Computed values

- orthorhombic Cr3CAs [#63]: DFT (r2SCAN) net moment 2.98 μB/formula unit
- rhombohedral NaMgZnBeScSe5 [#160]: DFT (r2SCAN) total magnetization 0.00 μB per formula unit
- rhombohedral Co2Fe3W(PO4)6 [#146]: r2SCAN+U magnetic moment 4.00 μB/formula unit
- β-GeS2 [P21/c]: r2SCAN+rVV10 total spin moment 0.00 μB/formula unit
- Co2RhPt [P4/mmm]: DFT (r2SCAN) magnetic moment per formula unit 5.45 μB
- triclinic PdGaF7 [#2]: r2SCAN+rVV10 magnetic moment per formula unit 0.00 μB
- L10 NiPd [P4/mmm]: mBEEF (remark: doubtful) total magnetic moment per formula unit 0.00 μB
- hexagonal CsW9N12 [#189]: DFT (r2SCAN) total spin moment per formula unit 0.00 μB
- Ag2MnTe3 [C2/c]: r2SCAN+rVV10 magnetic moment 3.52 μB/formula unit
- L12 PdNi3: DFT (PBE) total magnetic moment 2.41 μB/formula unit
- NaMg2GaTe4 [Pnma]: r2SCAN+rVV10 magnetic moment per formula unit 0.00 μB
- orthorhombic VFe14Ga [#65]: DFT (r2SCAN) magnetic moment 33.91 μB/formula unit